Calculated properties

ordered Ba₀.₃₇₅Sr₀.₆₂₅ (Cmmm, orthorhombic) by DFT (r2SCAN) -> Ba 5p PDOS per atom integrated over occupied states 6.0, DOS-weighted average of E − E_F over occupied Ba 5p states -14.77 eV
BaSrCl4 (P4/mmm), +0.8% biaxial strain in the (110) plane by DFT (LDA) -> directional harmonic mean hole mass ⟨1/m_h*⟩⁻¹ 0.943 m_e, strain energy 0.909 meV atom⁻¹, mean in-plane stress σ_∥ (positive = tensile) 0.645 GPa
C₄H₁₆Fe₃N₄Se₄ (C2/c, monoclinic) by DFT (r2SCAN) -> magnetic transition temperature (MFA) 1450 K, Curie–Weiss temperature -1400 K, magnon energy bandwidth 188 meV, largest spin-wave velocity 37 km s⁻¹, velocity of the slowest spin waves 7.6 km s⁻¹
Al₅C₃N (P6₃/mmc, hexagonal), temperature: 600 K by DFT (r2SCAN) -> lattice thermal conductivity κ_L of an individual 100 nm crystallite along the a axis 7.2 W/(m K), single-grain lattice thermal conductivity κ_l (b axis, 100 nm grain) 7.2 W/(m K), intragrain lattice thermal conductivity along c for a grain size of 100 nm 5.7 W/(m K)
TlHgInCl₄ (C2/m, monoclinic) by r2SCAN+rVV10 -> energy above the ground-state hull 144 meV atom⁻¹, cohesive energy 2.63 eV per atom, D_calc 4.20 g/cm3, formation energy per atom including spin-orbit coupling -1.021 eV per atom
BaTe₃O₈ (C2/c, monoclinic) by DFT (r2SCAN) -> minimum Te–O interatomic distance 1.85 Å, minimum Ba–O interatomic distance 2.62 Å
La6As2PS3 (C2/m) by r2SCAN+rVV10 -> La 5d PDOS at E_F (states/eV/La atom) 0.53, La 4f PDOS at E_F (states/eV/La atom) 0.095, As 4s PDOS at E_F (states/eV/As atom) 0.001, As 4p PDOS at E_F (states/eV/As atom) 0.075, P 3p PDOS at E_F (states/eV/P atom) 0.061, S 3p PDOS at E_F (states/eV/S atom) 0.050
Mg₂NiO₃ (C2/m, monoclinic), temperature: 600 K by r2SCAN+U -> lattice thermal conductivity κ_L of an individual 100 nm crystallite along the a axis 8.1 W/(m K), single-grain lattice thermal conductivity κ_l (b axis, 100 nm grain) 7.5 W/(m K), intragrain lattice thermal conductivity along c for a grain size of 100 nm 7.2 W/(m K)
FeNiSi₂ (Cm, monoclinic) by DFT (r2SCAN) -> d ln μ/d ln V of the magnetic moment μ 4.64, inverse volume compressibility 202 GPa
ZnS (R3m, rhombohedral), +4.5% (0001) biaxial strain by SCAN+rVV10 -> calculated E_g 2.11 eV [measured: unstrained ZnS (sphalerite, F-43m): band gap = 3.54 eV (298 K)]
CuNiAlF₆ (P-31c, trigonal) by r2SCAN+U -> E(VB) − E(VB−1) in the spin channel of the valence-band maximum 0.00 eV
Ti₄Sn₂CO (P-3m1, trigonal) by DFT (r2SCAN) -> average volume of titanium atoms by Bader partitioning 10.3 Å3, average volume of tin atoms by Bader partitioning 26.2 Å3, average volume of carbon atoms by Bader partitioning 14.2 Å3, average volume of oxygen atoms by Bader partitioning 10.2 Å3